First-principles data

At the DFT-PBEsol level, CaMg2PdPt [Cmcm] shows a frequency of the lowest Γ-point optical mode (negative values denote imaginary frequencies) of 50.86 cm-1.
According to MACE-MPA-0 (machine-learned potential), CdGa2SnAs4 [I-42m] has a frequency of the lowest Γ-point optical mode (negative values denote imaginary frequencies) of 52.61 cm-1.
At the r²SCAN+U level, monoclinic Mn₃(AsO₄)₂ [P2₁/c, No. 14] shows a dNN(As–O) of 1.68 Å and a dNN(Mn–O) of 1.99 Å.
At the hybrid DFT (HSE06) level, CsCr3F9 [P6/mmm] shows a calculated bandgap Eg for a single spin orientation of 8.77 eV.
At the DFT (LDA) level, orthorhombic YNiCu [Pmma, No. 51] (under biaxial strain of +2% in the (100) plane) shows a mean density of states in a window of roughly ±0.2 eV centred on EF of 0.595 states/eV per atom, a strain energy of 3.284 meV atom⁻¹ and a mean biaxial stress (tension positive) of 1.751 GPa.
According to DFT (r2SCAN), Ti2WZn [P4/mmm] has an elastic stiffness C11 of 229 GPa, an elastic stiffness C12 of 136 GPa, an elastic stiffness C13 of 104 GPa, an elastic stiffness C33 of 192 GPa, an elastic stiffness C44 of 55.4 GPa and an elastic stiffness C66 of 83.8 GPa.
At the r²SCAN+rVV10 level, Sb(0001) on Ta2O5(111) (B-type pentoxide structure) (remark: this method failed a lab check: a work of adhesion's change between two substrates) shows a work of separation of 0.32 J/m², an adhesion work (no more than twice the surface energy of the metal) of 0.32 J/m² and a contact angle of 86 deg.
At the hybrid DFT (HSE06) level, trigonal LuAl₂Si₂ [P3̄m1, No. 164] ((0001) in-plane biaxial strain of +1.6%, no out-of-plane cell relaxation) shows a frequency of the lowest Γ-point optical mode (negative values denote imaginary frequencies) of 144.0 cm-1.
At the r²SCAN+rVV10 level, CsPdTe [C2/m] (at 300 K) shows a median speed of heat-carrying phonons along the lowest-κ direction of 0.98 km s⁻¹ and a median lifetime of the phonons responsible for heat conduction along the hardest heat-flow direction of 11 ps.
According to hybrid DFT (HSE06), the (100) surface of Au8InSn2 [C2/m] (14.7 Å film) (remark: doubtful) has a mean density of states in a window of roughly ±0.2 eV centred on EF of 0.316 states/eV per atom.
At the DFT (r2SCAN) level, CaPtH6 [R-3m] shows a calculated smallest direct band-gap energy Eg,dir of 3.81 eV and a calculated band gap with SOC of 2.40 eV.
According to DFT (r2SCAN), monoclinic Y₆PtAs₂S₃ [C2/m, No. 12] has a reflectance (λ = 450 nm) of 25 %, a reflectance (λ = 550 nm) of 23 %, a reflectance (λ = 633 nm) of 27 % and a reflectance (λ = 650 nm) of 30 %.
According to optB88-vdW, the (110) surface of Mg3Ir2Ag [P4/mmm] (11.2 Å film) (remark: doubtful) has a mean density of states in a window of roughly ±0.2 eV centred on EF of 0.436 states/eV per atom.
According to DFT (r2SCAN), tetragonal Hf₂MnPt [P4/mmm, No. 123] has a magnitude of the Mn quadrupole coupling constant of 14.8 MHz and a highest NQR transition frequency for Mn of 4.44 MHz.
According to r²SCAN+U, BaCo2Sn2O7 [C2/m] has an energy separation to the next valence band of the same spin of 0.06 eV.
According to DFT (r2SCAN), LaTaSn [P4/nmm] has a V/N of 26.5 A^3/atom.
At the r²SCAN+rVV10 level, an orthorhombic Pr₄N₂Te₃(011) slab [Pnma, No. 62] (Te-terminated, with Pr beneath) (remark: 4f levels left out) shows an average surface stress (fxx + fyy)/2 (positive in tension) of -0.1 N/m.
At the MS-PBEl level, Ga2Al2TeSeS2 [Pm] (remark: doubtful: it includes the strain energy of another functional's geometry) shows a mixing energy relative to GaAlTeS and GaAlSeS in the P3m1 structure of 0.936 meV atom⁻¹.
At the r²SCAN+rVV10 level, C16H24CoN2O14S2 [P-1] shows a site-resolved magnetic moment (Co) of 2.60 μB.
At the r²SCAN+SOC level, Ag2In2Te3S [C2] (remark: The undoped crystal's own electrons and holes change the coefficient by 10 μV/K or more up to 10¹⁸ per cm³ at 600 K and up to 10¹⁹ at 900 K, and the second set's often at heavier doping and lower temperature too. Those values, of which some even have their sign reversed, hang on the gap, and on giving electrons and holes the same relaxation time. r2SCAN usually makes a gap too narrow. HSE06 gives these bands a gap of 0.94 eV) shows a Seebeck coefficient α without doping (third most conductive axis, T = 300 K) of -754 μV/K, a Seebeck coefficient α without doping (third most conductive axis, T = 600 K) of -378 μV/K and a Seebeck coefficient α without doping (third most conductive axis, T = 900 K) of -253 μV/K.
At the hybrid DFT (HSE06) level, the Cd_Ga-S_P associate in zincblende GaP (remark: shallow levels aren't counted) shows an only stable charge state of 0 e.
According to DFT (r2SCAN), the random-alloy phase of In₀.₅Y₀.₅TaO₄ [P2/c, No. 13] has a mixing energy of 16.8 meV atom⁻¹, a regular solution parameter Ω of 0.403 eV per shared site, a crystal density of 7.74 g/cm3 and a volume in excess of the Vegard's law prediction of 1.7 %.
At the r²SCAN+rVV10 level, NaTlTeBr6 [P-31c] shows a Bader partial charge averaged over Na sites of 0.87 e, a Bader partial charge averaged over Tl sites of 0.72 e, a Bader partial charge averaged over Te sites of 1.44 e and a Bader partial charge averaged over Br sites of -0.51 e.
According to DFT (r2SCAN), Sr7Ca [Fm-3m] has a total magnetic moment per atom of 0.20 Bohr magnetons per atom.